Q: What does rev-vdW-DF2 give for NaAcBi2Te (P4/nmm, #129)?
A: The formation energy is -0.87 eV per atom.

Q: What does r²SCAN give for Ru2GeHf (P4/mmm, #123)?
A: The formation energy is -0.56 eV per atom.

Task: estimate the r²SCAN result for Ba4GeTe2 (Cc).
Answer: formation energy -1.46 eV per atom

Task: estimate the PET-MAD-S 1.6 (machine-learned potential) result for Ti2MoCN2 (I4/mmm, #139).
Answer: formation energy -1.27 eV per atom

Q: What does r²SCAN give for La2Pt2Bi (P4/mbm)?
A: The formation energy is -1.19 eV per atom.

Q: What does r2SCAN+rVV10 give for potassium calcium bromide (Cmcm, #63)?
A: The formation energy is -2.21 eV per atom.

Task: estimate the r²SCAN result for ZrCoAs (Pnma, #62).
Answer: formation energy -0.86 eV per atom

Q: What does r2SCAN+rVV10 give for HfGeS3 (Pnma, #62)?
A: The formation energy is -1.20 eV per atom.

Q: What does r²SCAN give for TaCuAlH (P4/nmm, #129)?
A: The formation energy is -0.14 eV per atom.

Task: estimate the r2SCAN+rVV10 result for HgVO3 (P-1, #2).
Answer: formation energy -1.91 eV per atom

Task: estimate the GGA-PBE result for Al3S2 (R32, #155).
Answer: formation energy -0.12 eV per atom

Q: What does r2SCAN+rVV10 give for ScCrN2 (C2/m, #12)?
A: The formation energy is -1.58 eV per atom.